At the PBEsol+DMFT level, AgInNi2Sb (P3m1, No. 156) shows a Sommerfeld parameter γ of 5.180 mJ/(mol K²).
According to r2SCAN, CaO6RuSn (P-31c, No. 163) has a molar heat capacity at constant volume at 50 K of 27.0 J/(mol K), a molar heat capacity at constant volume at 100 K of 71.1 J/(mol K), a molar heat capacity at constant volume at 200 K of 137.7 J/(mol K), a molar heat capacity at constant volume at 298 K of 173.7 J/(mol K), a molar heat capacity at constant volume at 600 K of 208.8 J/(mol K) and a molar heat capacity at constant volume at 1000 K of 218.7 J/(mol K).
At the r2SCAN level, Eu2Cu(SO4)2(OH)4 (P21/c) shows an E_hull of 0.0 meV per atom, an E_coh of 4.55 eV/atom, a DOS at the Fermi level of 0.40 per eV per atom, a γ_band of 19.5 mJ/(mol K²) and a mass per unit volume of 4.47 g cm⁻³.
According to PBEsol+DMFT, GeNiV (P-6m2, No. 187) has a Sommerfeld parameter γ of 13.551 mJ/(mol K²).
According to r2SCAN, La2FeGa2Ge4 (I4/mmm) has an E_hull of 111 meV per atom, an E_coh of 4.22 eV/atom, a DOS at the Fermi level of 0.45 per eV per atom, a γ_band of 9.45 mJ/(mol K²) and a mass per unit volume of 6.99 g cm⁻³.
At the PBEsol+DMFT level, NbSe5V (P4/nmm, No. 129) shows a Sommerfeld parameter γ of 7.049 mJ/(mol K²).
According to PBEsol+DMFT, Ga2InLa3Rh2 (Amm2, No. 38) has a Sommerfeld parameter γ of 14.192 mJ/(mol K²).
At the r2SCAN level, Cu9Al4 in which gallium replaces 7 of 16 aluminum atoms shows a volumetric change from elements to compound of -6.54 %, a heat of formation of -0.180 eV/atom and an energy above competing phases of -0.000015 eV/atom.
At the r²SCAN+rVV10 level, BrI2K3 (P-3m1, No. 164) shows a molar heat capacity at constant volume at 50 K of 92.4 J/(mol K), a molar heat capacity at constant volume at 100 K of 130.2 J/(mol K), a molar heat capacity at constant volume at 200 K of 144.6 J/(mol K), a molar heat capacity at constant volume at 298 K of 147.0 J/(mol K), a molar heat capacity at constant volume at 600 K of 148.8 J/(mol K) and a molar heat capacity at constant volume at 1000 K of 149.4 J/(mol K).
According to r2SCAN, chalcopyrite CuGaSe2 (I-42d) (at 1 GPa) has a lowest q = 0 optical phonon frequency ν_opt (minus sign if imaginary) of 62.58 1/cm, an orientation-averaged linear thermal expansion coefficient αL(300 K) of 8.165 ×10⁻⁶ K⁻¹, a Gruneisen gamma at 300 K of 0.986, a constant-pressure heat capacity (Cp) at 300 K of 94.92 J/(mol K) and a S at 298.15 K of 143.12 J/(mol K). In the lab, CuGaSe2 (chalcopyrite, I-42d) at ambient pressure shows a linear thermal expansion coefficient of 5 10⁻⁶/K (along c).
According to r2SCAN, CFe6Zn2 (P4/mmm, No. 123) has an E_hull of 87 meV per atom, an E_coh of 4.21 eV/atom, a DOS at the Fermi level of 0.59 per eV per atom, a γ_band of 12.51 mJ/(mol K²) and a mass per unit volume of 7.69 g cm⁻³.
According to r2SCAN, PW (P-6m2, No. 187) has an E_hull of 0.0 meV per atom, an E_coh of 6.10 eV/atom, a DOS at the Fermi level of 0.36 per eV per atom, a γ_band of 1.68 mJ/(mol K²), a mass per unit volume of 12.34 g cm⁻³ and an E_form (SOC) of -0.390 eV/atom. Experimentally, PW (MnP-type, Pnma) has a density of 12.3 g/cm³.
At the r2SCAN level, AlHfZnZr (I-4m2, No. 119) shows an E_hull of 91 meV per atom, an E_coh of 4.61 eV/atom, a DOS at the Fermi level of 0.72 per eV per atom, a γ_band of 6.76 mJ/(mol K²), a mass per unit volume of 8.13 g cm⁻³ and an E_form (SOC) of -0.331 eV/atom.
At the PET-OMAD-S (machine-learned potential) level, GeO8SiSn2 (C2/m, No. 12) shows a lowest q = 0 optical phonon frequency ν_opt (minus sign if imaginary) of 121.4 1/cm, an orientation-averaged linear thermal expansion coefficient αL(300 K) of 4.680 ×10⁻⁶ K⁻¹, a Gruneisen gamma at 300 K of 1.070, a constant-pressure heat capacity (Cp) at 300 K of 213.0 J/(mol K) and a S at 298.15 K of 182.5 J/(mol K).
At the r2SCAN level, Fe22ZnC6 (Fm-3m) shows an E_hull of 103 meV per atom, an E_coh of 5.06 eV/atom, a DOS at the Fermi level of 0.46 per eV per atom, a γ_band of 31.0 mJ/(mol K²) and a mass per unit volume of 7.78 g cm⁻³.
At the r2SCAN level, GeInSrZn2 (I4mm, No. 107) shows an E_hull of 32 meV per atom, an E_coh of 2.59 eV/atom, a DOS at the Fermi level of 0.22 per eV per atom, a γ_band of 2.60 mJ/(mol K²) and a mass per unit volume of 6.11 g cm⁻³.
At the PBEsol+DMFT level, MoReSe8VW (Pmm2, No. 25) shows a Sommerfeld parameter γ of 17.15 mJ/(mol K²).
At the r2SCAN level, Ca4LaSr (P4/mmm, No. 123) shows an E_hull of 44 meV per atom, an E_coh of 2.30 eV/atom, a DOS at the Fermi level of 0.92 per eV per atom, a γ_band of 13.08 mJ/(mol K²) and a mass per unit volume of 2.39 g cm⁻³.
At the r²SCAN, quasi-harmonic to first order, at constant pressure, with the electrons' part, if any level, elpasolite CrCs2F6K shows a Cp(300 K) from r2SCAN of 229 J/(mol K).
According to r2SCAN, AlCoFe7Nb3 (P3m1, No. 156) has an E_hull of 64 meV per atom, an E_coh of 5.11 eV/atom, a DOS at the Fermi level of 0.72 per eV per atom, a γ_band of 20.3 mJ/(mol K²) and a mass per unit volume of 7.83 g cm⁻³.
At the r2SCAN level, Ca3Mg5 (Cmmm, No. 65) shows an E_hull of 93 meV per atom, an E_coh of 1.88 eV/atom, a DOS at the Fermi level of 0.66 per eV per atom, a γ_band of 12.56 mJ/(mol K²) and a mass per unit volume of 1.73 g cm⁻³.
According to r2SCAN, PdRhO3 (Cmmm) has an E_hull of 82 meV per atom, an E_coh of 4.34 eV/atom, a DOS at the Fermi level of 0.28 per eV per atom, a γ_band of 3.35 mJ/(mol K²) and a mass per unit volume of 7.64 g cm⁻³.
According to r²SCAN+rVV10, non-crystalline Ta2O5–GeO2 (58.7 mol% Ta2O5, 41.3 mol% GeO2) (remark: a learned potential made the glass) has a vibrational entropy at 300 K of 2.38 k_B per atom and a zero-point energy (ZPE) of 73.9 meV per atom.
According to PBEsol, Cd4Se3Te (P-43m, No. 215) has an orientation-averaged linear thermal expansion coefficient αL(300 K) of 4.276 ×10⁻⁶ K⁻¹, a Gruneisen gamma at 300 K of 0.467, a constant-pressure heat capacity (Cp) at 300 K of 193.52 J/(mol K) and a S at 298.15 K of 354.64 J/(mol K).
At the PBEsol level, Mo2NbTa (P4/mmm, No. 123) shows a lowest q = 0 optical phonon frequency ν_opt (minus sign if imaginary) of 119.9 1/cm, an orientation-averaged linear thermal expansion coefficient αL(300 K) of 5.497 ×10⁻⁶ K⁻¹, an α⊥c(300 K) of 5.601 ×10⁻⁶ K⁻¹, a linear expansion coefficient α∥c at 300 K of 5.288 ×10⁻⁶ K⁻¹, a Gruneisen gamma at 300 K of 1.653 and a constant-pressure heat capacity (Cp) at 300 K of 95.80 J/(mol K).
At the r2SCAN level, CuInSc (P-6m2, No. 187) shows an E_hull of 68 meV per atom, an E_coh of 3.80 eV/atom, a DOS at the Fermi level of 0.61 per eV per atom, a γ_band of 4.35 mJ/(mol K²) and a mass per unit volume of 6.52 g cm⁻³.
According to r²SCAN+rVV10, AsBa5I5 (C2/m, No. 12) has an E_hull of 29 meV per atom, an E_coh of 3.72 eV/atom, a DOS at the Fermi level of 0.44 per eV per atom, a γ_band of 11.3 mJ/(mol K²), a mass per unit volume of 4.79 g cm⁻³ and an E_form (SOC) of -1.754 eV/atom.
According to PBEsol+DMFT, Ta2W3CrN6 (C2/m) has a Sommerfeld parameter γ of 13.91 mJ/(mol K²).
According to r2SCAN, AgCu7 (C2/m, No. 12) has an E_hull of 66 meV per atom, an E_coh of 3.70 eV/atom, a DOS at the Fermi level of 0.30 per eV per atom, a γ_band of 5.60 mJ/(mol K²) and a mass per unit volume of 9.38 g cm⁻³.
According to r2SCAN, Cu3Ru6Sb8 (P-3m1, No. 164) has an E_hull of 31 meV per atom, an E_coh of 4.28 eV/atom, a DOS at the Fermi level of 0.47 per eV per atom, a γ_band of 18.9 mJ/(mol K²), a mass per unit volume of 9.26 g cm⁻³ and an E_form (SOC) of -0.166 eV/atom.
At the r2SCAN level, Ni6VZn5 (Cmmm, No. 65) shows an E_hull of 30 meV per atom, an E_coh of 3.54 eV/atom, a DOS at the Fermi level of 0.57 per eV per atom, a γ_band of 16.2 mJ/(mol K²) and a mass per unit volume of 8.68 g cm⁻³.
According to r²SCAN+rVV10, MgMn2Te4 (Fd-3m) has a vibrational entropy S_vib at T = 50 K of 50.4 J/(mol K), a vibrational entropy S_vib at T = 100 K of 122.5 J/(mol K), a vibrational entropy S_vib at T = 200 K of 224.7 J/(mol K), a vibrational entropy S_vib at T = 298 K of 289.8 J/(mol K), a vibrational entropy S_vib at T = 600 K of 409.5 J/(mol K) and a vibrational entropy S_vib at T = 1000 K of 498.4 J/(mol K).